Simulation summary

Within r²SCAN+rVV10, Zr₂PS₂ (R3̄m) is found to have an intensity reflection coefficient at 450 nm of 31 %, an intensity reflection coefficient at 550 nm of 23 %, an intensity reflection coefficient at 633 nm of 39 % and an intensity reflection coefficient at 650 nm of 42 %.
indium nitride (112̄0)/potassium zinc fluoride (110) was studied in r²SCAN+rVV10, where its work of separation equals 1.17 J m⁻², its closest atomic contact across the interface equals 1.92 Å and its interface dipole Δ equals -0.809 eV.
Within r²SCAN+rVV10, strontium disulfide (112)/barium zirconate (110) is found to have a work of separation of 1.54 J m⁻², a closest atomic contact across the interface of 2.54 Å and an interface dipole Δ of 0.32 eV.
Within HSE06, Na₃OsO₆H₂ (P2₁/m) is found to have a theoretical E_g (direct) of 2.23 eV.
Within r²SCAN+U, PtMgCuO₄ (Imma) is found to have a 3d orbital population per Cu atom (occupied states) of 9.2, a mean energy of the filled copper 3d states measured from the valence band edge of -4.10 eV, a 5d orbital population per Pt atom (occupied states) of 7.6, a mean energy of the filled platinum 5d states measured from the valence band edge of -4.09 eV, a 2p orbital population per O atom (occupied states) of 5.1 and a mean energy of the filled oxygen 2p states measured from the valence band edge of -3.97 eV.
Within HSE06 with r²SCAN's spin-orbit shift, YOI on MoTe2 is found to have a theoretical band gap of the bottom layer of 1.37 eV and a theoretical band gap of the top layer of 4.44 eV.
BiZn₂O₆P (Pnma) (at 300 K) was studied in r2SCAN, where its cubic anharmonic force as a percentage of the harmonic force at classical thermal displacements equals 14, its Γ_4ph as a percentage of Γ_total for heat-carrying phonons equals 15 and its percentage of lattice thermal conductivity from wave-like tunnelling equals 21.
Within r2SCAN, Ti4Co3 (R-3) is found to have a volume dependence of the magnetic moment, ∂ln m/∂ln V of 2.22 and a bulk modulus B of 137 GPa.
Within r²SCAN+U, Ce₂FrBr₈ (P1̄) is found to have a magnetic moment per atom of 0.09 Bohr magnetons per atom.
Within r²SCAN+rVV10, Fm-3m VN(100) on Fm-3m HfN(100) is found to have a work of separation of 2.00 J m⁻², a closest atomic contact across the interface of 2.32 Å and a contact potential difference of 1.60 eV.
Within r2SCAN, GaPdRhTi (I4̄m2) is found to have a density of states at the Fermi level of 0.22 per eV per atom.
dipotassium trisulfide (K₂S₃) (Cmc2₁) was studied in PBEsol, where its theoretical band gap equals 1.26 eV.